Simulation summary

Crystal	Space group	Case	Method	Remark	Depth of the conduction band minimum below the vacuum level in semilocal DFT [eV]	Surface IE (semilocal DFT) [eV]
Ga3AgP2Te2	P-4m2, No. 115	(001) face	r2SCAN+rVV10	-	3.51	3.99
TiK2SeS2	C2/c, No. 15	(11-1) face	r2SCAN+rVV10	about 0.6 eV more on a face of like energy; the crystal distorts in a learned potential	3.20	4.60